DFT results

According to optB88-vdW, 1T-tantalum(IV) selenide has a volume of the conventional unit cell (3 atoms) of 67.39 Å³. According to r²SCAN, delta-Pd2Al3 has a volume of the conventional unit cell (5 atoms) of 79.47 Å³. At the rev-vdW-DF2 level, NbNBr in Pmn21 shows a volume of the conventional unit cell of 128.0 Å³ and a number of atoms in the cell of 6. According to r2SCAN+rVV10, KTa2Se6 in Immm has a volume of the conventional unit cell (18 atoms) of 416.3 Å³. At the PBE+D3(BJ) level, SnCuO2 in P4mm shows a volume of the conventional unit cell (Z = 1) of 59.95 Å³. At the GGA-PBEsol level, ordered MgScMo0.5W0.5O4 in C2/m (remark: not the ground state; doubtful: the cells may be in different spin or electronic states, so their differences needn't come from the stated change) shows a volume of the conventional unit cell of 318.0 Å³, a number of atoms in the cell of 28 and a volume per atom of 11.36 Å³. At the r2SCAN+rVV10 level, Na2InGaS4 in I-4 shows a volume of the conventional unit cell of 384.2 Å³, a number of formula units Z of 2 and a volume per atom of 24.01 Å³. According to PET-MAD-S 1.6 (machine-learned potential), MgCdC12 in P6/mmm has a volume of the conventional unit cell of 165.4 Å³ and a number of formula units Z of 1.